Computed values

Compound & Space group & Method & Remark & Magnetic moment [μB/formula unit] \\
\hline
In2Te2Se & Cc & r²SCAN+rVV10 & - & 0.00 \\
InGaAl2O6 & C2/c & r²SCAN+rVV10 & - & 0.00 \\
ZnK2Ge2O6 & C222_1 & r²SCAN+rVV10 & - & 0.00 \\
Mn3Sn & P63/mmc & optB86b-vdW & in its own antiferromagnetic order & 0.00 \\
La3Ac & I4/mmm & r2SCAN & - & 0.00 \\
Co2AlNi & Pmmm & PBE & another spin order may be lower & 2.73 \\
inverse perovskite InSm3N & - & PBE & 4f moments left out & 0.00 \\
Co4AlNb & F-43m & r2SCAN & another spin order may be lower & 5.86 \\
Ir2Lu3 & R-3 & r2SCAN & - & 0.00 \\
CoIr & P-6m2 & PBEsol+SOC & - & 1.85 \\
NiCoYSi2 & I-4m2 & PBEsol & the magnetic order is undecided & 0.87 \\
OsCa18O19 & R-3 & r2SCAN & - & 0.00 \\
KVS2 & R3m & PBE & another spin order may be lower & 2.0 \\
Al4Ag & R-3m & r2SCAN & - & 0.00 \\
MnO2 & Pnnm & PBEsol & - & 0.00 \\
Sn2Te5 & C2/m & r2SCAN & - & 0.00 \\